Simulation summary

compound; space group; case; functional; result
cobalt monohydride; Fm3̄m; j: 0.44, double counting: fixed, kelvin: 600; PBEsol+DMFT at 600 K with J = 0.44 eV and a fixed double counting, paramagnetic; "paramagnet's gap by DMFT 0.0 eV; mass enhancement by DMFT 1.8; electronic heat capacity coefficient γ by DMFT, per formula unit 21.9 mJ/(mol K²); paramagnet's largest lasting local moment along one axis by DMFT 0.5 μB; largest instantaneous local moment along one axis by DMFT 1.41 μB"
cobalt distannide; I4/mcm; double counting: fixed, kelvin: 600; PBEsol+DMFT at 600 K with a fixed double counting, paramagnetic; "paramagnet's gap by DMFT 0.0 eV; mass enhancement by DMFT 1.4; electronic heat capacity coefficient γ by DMFT, per formula unit 5.2 mJ/(mol K²); paramagnet's largest lasting local moment along one axis by DMFT 0.2 μB; largest instantaneous local moment along one axis by DMFT 1.40 μB"
Sc₂MnCo₃; R3̄m; double counting: fixed, kelvin: 600; PBEsol+DMFT at 600 K with a fixed double counting, paramagnetic; "paramagnet's gap by DMFT 0.0 eV; paramagnet's largest lasting local moment along one axis by DMFT 2.5 μB; largest instantaneous local moment along one axis by DMFT 2.99 μB"
CaLuMn₄Si₄; P4/mmm; -; PBEsol+DMFT at 600 K with a fixed double counting, paramagnetic; "paramagnet's gap by DMFT 0.0 eV; largest instantaneous local moment along one axis by DMFT 2.98 μB; paramagnet's largest lasting local moment along one axis by DMFT 2.5 μB"
lithium iron dioxide; Pmc2₁; double counting: following, kelvin: 600; PBEsol+DMFT at 600 K, paramagnetic; "paramagnet's gap by DMFT 4.4 eV; paramagnet's largest lasting local moment along one axis by DMFT 4.7 μB; largest instantaneous local moment along one axis by DMFT 4.70 μB"
BeMnF4; I41/amd; double counting: following, kelvin: 300; PBEsol+DMFT at 300 K, paramagnetic; "paramagnet's gap by DMFT 8.3 eV; paramagnet's largest lasting local moment along one axis by DMFT 4.9 μB; largest instantaneous local moment along one axis by DMFT 4.94 μB"
CaCu₂MnO₆; C2/m; double counting: following, kelvin: 600; PBEsol+DMFT at 600 K, paramagnetic; "paramagnet's gap by DMFT 1.9 eV; paramagnet's largest lasting local moment along one axis by DMFT 3.0 μB; largest instantaneous local moment along one axis by DMFT 3.16 μB"
Li₂Ni₇; P3̄1m; u: 8.5, double counting: fixed, kelvin: 600; PBEsol+DMFT at 600 K with U = 8.5 eV and a fixed double counting, paramagnetic; "paramagnet's gap by DMFT 0.0 eV; mass enhancement by DMFT 2.3; electronic heat capacity coefficient γ by DMFT, per formula unit 97.3 mJ/(mol K²); paramagnet's largest lasting local moment along one axis by DMFT 0.3 μB; largest instantaneous local moment along one axis by DMFT 1.02 μB"